Calculated properties

hybrid DFT (HSE06) gives Ba4Zr3S10 in I4/mmm a unit-cell volume (34 atoms) of 893.5 Å³.
DFT (PBEsol) predicts that NaCrF4 in P2/m has a unit cell volume of 76.66 Å³, a number of formula units Z of 1 and a volume per atom of 12.78 Å³.
DFT (r2SCAN) predicts that KCuAu2S2 in C2/m has a volume of the unit cell of 306.6 Å³ and a number of atoms in the cell of 12.
DFT (r2SCAN) predicts that monoclinic IrCoNb₁₀ in C2/m has a volume of the unit cell of 406.9 Å³, a number of atoms in the cell of 24 and a volume per atom of 16.95 Å³.
DFT (r2SCAN) predicts that trigonal GaAlZr₁₀Sb₆ in P3̄1m has a unit cell volume of 381.4 Å³ and a number of formula units Z of 1.
DFT (r2SCAN) gives orthorhombic Ir₃GeSi₂ in Pnma a unit cell volume (Z = 4) of 349.4 Å³.
SevenNet-l3i5 (machine-learned potential) predicts that tetragonal NbZrSr₂O₆ in P4/mmm has a unit cell volume of 142.2 Å³ and a number of formula units Z of 1.
PET-OMat-S (machine-learned potential) gives Mg3Be2Se4Te in R3m a unit cell volume (hexagonal axes) of 725.3 Å³ and a number of atoms in the cell of 30.